r2SCAN run on In₃TaS₄ (I4̄3m, cubic) finished: total spin moment per formula unit = 0.00 μB
PBE run on MnCoPt₆ (R3̄m, rhombohedral) (remark: another spin order may be lower) finished: total magnetic moment per formula unit = 6.42 μB
r2SCAN run on NaSiSe₂ (C2/m, monoclinic) finished: net magnetic moment = 0.00 μB per formula unit
mBEEF run on Gd3In3Si (Imm2) (remark: another spin order may be lower) finished: total magnetic moment per formula unit = 23.17 μB
r2SCAN run on PdTe (R3m, rhombohedral) finished: magnetic moment per formula unit = 0.00 μB
r2SCAN run on L12 Zr₃Al finished: net moment per formula unit = 0.00 μB
r2SCAN run on CaAg6P (Cmcm) finished: net magnetic moment = 0.00 μB/formula unit
r2SCAN run on Ta₉B₈ (I4̄m2, tetragonal) finished: total magnetic moment per formula unit = 0.00 μB
r2SCAN run on ScRh2Pb (Fm-3m) finished: total spin moment = 0.79 μB/formula unit
r2SCAN run on ScFe₄Ga₈ (I4/mmm, tetragonal) finished: total magnetic moment = 8.24 μB/formula unit
r2SCAN run on RbIrO₃ (P6₃/mmc, hexagonal) finished: magnetic moment = 0.07 μB/formula unit
PBE0 run on layered perovskite K₂NiF₄ finished: net moment = 0.00 μB/formula unit